DFT results

r2SCAN predicts that Mg$_{5}$I$_{2}$O$_{12}$ [P1, #1] has a hole mass (at 14° from c) of 16 m_e and a hole mass (at 12° from b) of 26 m_e.